Computed values

Formula	Space group	Method	Result
NaNiIrO4	Imma	r2SCAN+U	average net Bader charge per Na atom 0.88 e; average net Bader charge per Ni atom 1.34 e; average net Bader charge per Ir atom 1.98 e; average net Bader charge per O atom -1.05 e
intermetallic Sc2RhPt9	P4/mmm	DFT-r2SCAN	average net Bader charge per Sc atom 1.72 e; average net Bader charge per Rh atom 0.31 e; average net Bader charge per Pt atom -0.42 e
sodium chromium uranium selenide Na3Cr3USe8	R-3m	DFT-r2SCAN	average net Bader charge per Na atom 0.86 e; average net Bader charge per Cr atom 1.27 e; average net Bader charge per U atom 1.94 e; average net Bader charge per Se atom -1.04 e
SrNb10SiO19	P6_3	DFT-r2SCAN	average net Bader charge per Sr atom 1.70 e; average net Bader charge per Nb atom 2.01 e; average net Bader charge per Si atom 3.33 e; average net Bader charge per O atom -1.32 e
intermetallic Ag3Zn12Al	P4/mmm	DFT-r2SCAN	average net Bader charge per Ag atom -0.35 e; average net Bader charge per Zn atom 0.02 e; average net Bader charge per Al atom 0.81 e
KFeNpN3	P-1	DFT-r2SCAN	average net Bader charge per K atom 0.82 e; average net Bader charge per Fe atom 1.16 e; average net Bader charge per Np atom 2.22 e; average net Bader charge per N atom -1.40 e
MgSb2O6	P4_2/mnm	DFT-r2SCAN	average net Bader charge per Mg atom 1.77 e; average net Bader charge per Sb atom 3.12 e; average net Bader charge per O atom -1.33 e
C13H12ClNO2	P-1	r2SCAN+rVV10	average net Bader charge per C atom 0.25 e; average net Bader charge per H atom 0.05 e; average net Bader charge per O atom -1.18 e; average net Bader charge per N atom -1.30 e; average net Bader charge per Cl atom -0.24 e